Computed values

## Sr2HoNbO6 in P21/c
r²SCAN results
vibrational contribution to the entropy at 50 K: 19 J/(mol K)
vibrational contribution to the entropy at 100 K: 68 J/(mol K)
vibrational contribution to the entropy at 200 K: 163 J/(mol K)
vibrational contribution to the entropy at 298 K: 238 J/(mol K)
vibrational contribution to the entropy at 600 K: 394 J/(mol K)
vibrational contribution to the entropy at 1000 K: 517 J/(mol K)

## LiCaN in Pnma
r²SCAN results
vibrational contribution to the entropy at 50 K: 1.5 J/(mol K)
vibrational contribution to the entropy at 100 K: 9.6 J/(mol K)
vibrational contribution to the entropy at 200 K: 33.0 J/(mol K)
vibrational contribution to the entropy at 298 K: 54.3 J/(mol K)
vibrational contribution to the entropy at 600 K: 100.2 J/(mol K)
vibrational contribution to the entropy at 1000 K: 137.1 J/(mol K)

## Rb3K2AuBi2 in R-3m
r2SCAN+rVV10 results
vibrational contribution to the entropy at 50 K: 118.4 J/(mol K)
vibrational contribution to the entropy at 100 K: 232.0 J/(mol K)
vibrational contribution to the entropy at 200 K: 362.4 J/(mol K)
vibrational contribution to the entropy at 298 K: 440.8 J/(mol K)
vibrational contribution to the entropy at 600 K: 579.2 J/(mol K)
vibrational contribution to the entropy at 1000 K: 680.8 J/(mol K)

## LaGeS₃ in P2₁/c
r²SCAN results
vibrational contribution to the entropy at 50 K: 18.5 J/(mol K)
vibrational contribution to the entropy at 100 K: 55.5 J/(mol K)
vibrational contribution to the entropy at 200 K: 116.5 J/(mol K)
vibrational contribution to the entropy at 298 K: 160.0 J/(mol K)
vibrational contribution to the entropy at 600 K: 242.5 J/(mol K)
vibrational contribution to the entropy at 1000 K: 305.5 J/(mol K)

## NdCrS₃ in Pnma
r²SCAN results
vibrational contribution to the entropy at 50 K: 9.5 J/(mol K)
vibrational contribution to the entropy at 100 K: 37.0 J/(mol K)
vibrational contribution to the entropy at 200 K: 94.0 J/(mol K)
vibrational contribution to the entropy at 298 K: 136.5 J/(mol K)
vibrational contribution to the entropy at 600 K: 219.0 J/(mol K)
vibrational contribution to the entropy at 1000 K: 281.5 J/(mol K)

## Rb2NaRhF6 in Fm-3m
r²SCAN results
vibrational contribution to the entropy at 50 K: 32 J/(mol K)
vibrational contribution to the entropy at 100 K: 99 J/(mol K)
vibrational contribution to the entropy at 200 K: 213 J/(mol K)
vibrational contribution to the entropy at 298 K: 295 J/(mol K)
vibrational contribution to the entropy at 600 K: 457 J/(mol K)
vibrational contribution to the entropy at 1000 K: 582 J/(mol K)

## Hg₂SnSiP₄ in I4̄
r²SCAN results
vibrational contribution to the entropy at 50 K: 48.8 J/(mol K)
vibrational contribution to the entropy at 100 K: 104.0 J/(mol K)
vibrational contribution to the entropy at 200 K: 193.6 J/(mol K)
vibrational contribution to the entropy at 298 K: 260.8 J/(mol K)
vibrational contribution to the entropy at 600 K: 391.2 J/(mol K)
vibrational contribution to the entropy at 1000 K: 491.2 J/(mol K)

## RbUO₂(NO₃)₃ in R3̄c
r²SCAN results
vibrational contribution to the entropy at 50 K: 70 J/(mol K)
vibrational contribution to the entropy at 100 K: 162 J/(mol K)
vibrational contribution to the entropy at 200 K: 296 J/(mol K)
vibrational contribution to the entropy at 298 K: 392 J/(mol K)
vibrational contribution to the entropy at 600 K: 600 J/(mol K)
vibrational contribution to the entropy at 1000 K: 781 J/(mol K)

## Ag₂Al₂TeSe₃ in C2
r2SCAN+rVV10 results
vibrational contribution to the entropy at 50 K: 60.8 J/(mol K)
vibrational contribution to the entropy at 100 K: 133.6 J/(mol K)
vibrational contribution to the entropy at 200 K: 239.2 J/(mol K)
vibrational contribution to the entropy at 298 K: 311.2 J/(mol K)
vibrational contribution to the entropy at 600 K: 444.8 J/(mol K)
vibrational contribution to the entropy at 1000 K: 545.6 J/(mol K)

## AgRu(PO₄)₂ in C2/m
r²SCAN results
vibrational contribution to the entropy at 50 K: 20 J/(mol K)
vibrational contribution to the entropy at 100 K: 60 J/(mol K)
vibrational contribution to the entropy at 200 K: 143 J/(mol K)
vibrational contribution to the entropy at 298 K: 214 J/(mol K)
vibrational contribution to the entropy at 600 K: 377 J/(mol K)
vibrational contribution to the entropy at 1000 K: 517 J/(mol K)

## Pd₃As₂S₈ in P3̄m1
r2SCAN+rVV10 results
vibrational contribution to the entropy at 50 K: 52 J/(mol K)
vibrational contribution to the entropy at 100 K: 134 J/(mol K)
vibrational contribution to the entropy at 200 K: 280 J/(mol K)
vibrational contribution to the entropy at 298 K: 387 J/(mol K)
vibrational contribution to the entropy at 600 K: 599 J/(mol K)
vibrational contribution to the entropy at 1000 K: 762 J/(mol K)

## BaGa2Se2S2 in Cccm
r2SCAN+rVV10 results
vibrational contribution to the entropy at 50 K: 35.0 J/(mol K)
vibrational contribution to the entropy at 100 K: 92.4 J/(mol K)
vibrational contribution to the entropy at 200 K: 183.4 J/(mol K)
vibrational contribution to the entropy at 298 K: 246.4 J/(mol K)
vibrational contribution to the entropy at 600 K: 363.3 J/(mol K)
vibrational contribution to the entropy at 1000 K: 451.5 J/(mol K)